Within r²SCAN+rVV10, 3R-Nb2CS2 is found to have a mean Bader basin volume (Nb) of 11.4 Å³, a mean Bader basin volume (C) of 12.0 Å³ and a mean Bader basin volume (S) of 22.7 Å³.
Within rVV10, TiNbSe4 (P2/m, no. 10) (+2% biaxial strain in the (001) plane) is found to have a lowest optical phonon at the zone centre (negative if imaginary) of 88.14 cm⁻¹.
Sr2CuZn3Ge4 (P-4m2, no. 115) was studied in r²SCAN, where its electrons per atom (filled shells, Cu 3d) equals 9.8, its band centre from the Fermi level (filled shells, Cu 3d) equals -2.96 eV, its electrons per atom (filled shells, Zn 3d) equals 9.9, its band centre from the Fermi level (filled shells, Zn 3d) equals -7.63 eV, its electrons per atom (filled shells, Ge 4s) equals 1.7 and its band centre from the Fermi level (filled shells, Ge 4s) equals -8.43 eV.
Within DD-RSH-CAM, Na2SnTeO6 (R3, no. 146) (+2% uniaxial strain along [0001]) is found to have a calculated smallest direct gap of 6.658 eV.